DFT results

When the (010) surface of Bi3SbSeTe5 (Cm) (6.5 Å film) is calculated with DFT (LDA) (remark: doubtful: the cells may differ in a second way, such as a distortion that only some of them made, so their differences needn't come from the stated change), the surface formation energy is 0.56 J m-2. When the (110) half-Heusler ScPdSb surface (F-43m, no. 216) (8.9 Å thick film) is calculated with WC (remark: doubtful: it includes the strain energy of another functional's geometry), the surface formation energy is 1.43 J m-2. We ran r2SCAN+rVV10 on the (001) Rb<sub>2</sub>Yb<sub>5</sub>Si<sub>12</sub> surface (Immm, no. 71) and found that its surface formation energy is 0.10 J m-2. We ran PET-MAD-S 1.6 (machine-learned potential) on a (110) slab of lithium aluminum hydride (LiAlH<sub>4</sub>) (P-43m, no. 215) (14.2 Å thick film) and found that its surface formation energy is 0.23 J m-2. When a (101) slab of dicobalt boride (Co<sub>2</sub>B) (I4/mcm, no. 140) (7.9 Å thick film) is calculated with DFT (LDA) (remark: doubtful: it includes the strain energy of another functional's geometry), the surface formation energy is 3.38 J m-2. When the (11-20) ordered Mg<sub>0.5</sub>Zn<sub>0.5</sub>O surface (P3m1, no. 156) (8.2 Å thick film) is calculated with rigid-ion Morse (force field), the surface formation energy is 1.27 J m-2. We ran DFT-PBE on the (111) surface of Ni (Fm-3m) (4.0 Å film) (remark: doubtful: it includes the strain energy of another functional's geometry) and found that its surface formation energy is 1.88 J m-2. When Ni (Fm-3m) is measured, the mean surface energy is 1.82 J/m². We ran DFT-r2SCAN on the (310) ScMo<sub>3</sub> surface (Pm-3n, no. 223) and found that its surface formation energy is 2.28 J m-2.